Simulation summary

| Compound | Symmetry | System | Functional | Remark | Result | lab value |
|---|---|---|---|---|---|---|
| D022 titanium trialuminide | - | - | revPBE+D3 | - | unit-cell parameter a 3.770 angstrom; c lattice constant 8.426 angstrom | a = 3.84, c = 8.58 Å (D0_22) |
| FeRh3Pt2 | No. 123 | - | DFT-r2SCAN | - | density of states at the Fermi energy including spin-orbit interaction 1.15 per eV per atom; atomization energy per atom with SOC 5.19 eV atom⁻¹ | - |
| CrRhBr6 | No. 5 | - | r2SCAN+U+rVV10 | - | Curie temp. 6.0 K; T_ord (mean field) 8.5 K; Weiss temperature 8.5 K; bandwidth of spin-wave excitations 2.5 meV; spin-wave stiffness constant D 7.6 meV Å²; exchange stiffness constant Aex 0.04 pJ/m | - |
| CaYbPBr | No. 160 | - | r2SCAN+rVV10 | - | closest Yb–P contact distance 2.77 angstrom; closest Ca–P contact distance 2.82 angstrom; closest Yb–Br contact distance 3.11 angstrom | - |
| Li3GdAs2 | No. 164 | - | PET-OMat-S (machine-learned potential) | - | frequency of the lowest Γ-point optical mode (negative values denote imaginary frequencies) 109.7 cm-1 | - |
| RbK2UCl6 | R3 | - | r2SCAN+U | - | mean Bader effective charge QB of Rb 0.88 e; mean Bader effective charge QB of K 0.87 e; mean Bader effective charge QB of U 2.14 e; mean Bader effective charge QB of Cl -0.79 e | - |
| cubic sodium antimonide | - | - | r2SCAN with spin–orbit coupling | The undoped crystal's own electrons and holes change the coefficient by 10 μV/K or more up to 10¹⁸ per cm³ at 900 K, and the second set's often at heavier doping and lower temperature too. Those values hang on the gap, and on giving electrons and holes the same relaxation time. r2SCAN usually makes a gap too narrow. HSE06 gives these bands a gap of 0.96 eV | 600 K intrinsic carrier concentration 3.3e+15 cm⁻³; 900 K intrinsic carrier concentration 1.9e+17 cm⁻³ | - |
| Cu4ZnFeGe2S8 | No. 38 | - | DFT-r2SCAN | - | square root of the a-axis mean-square displacement of S at 298 K 0.091 angstrom; rms vibrational amplitude of S in the b direction at 298 K 0.092 angstrom; root mean square atomic displacement (S, ∥ c, 298 K) 0.090 angstrom | - |
| (101)-oriented VNiGe surface | No. 62 | no spin | DFT-PBEsol | - | surface formation energy 2.3 J/m2 | - |
| MoAl2 | No. 63 | - | DFT-PBEsol | doubtful | Drude ħω_p (rms average over x, y and z) 1.953 eV; ⟨ρλ⟩ (orientational average) 34.68 10⁻¹⁶ Ω m² | - |
| Ca3Ir2Cu2Si4 | No. 71 | - | DFT-r2SCAN | - | C11 211 GPa; C12 74.1 GPa; C13 66.5 GPa; C22 168 GPa; C23 56.4 GPa; C33 200 GPa | - |
| Co3VSe2S2 | Cmm2 | - | DFT-r2SCAN | - | largest magnetic moment from the spin density integrated over an atomic sphere 1.81 μ_B | - |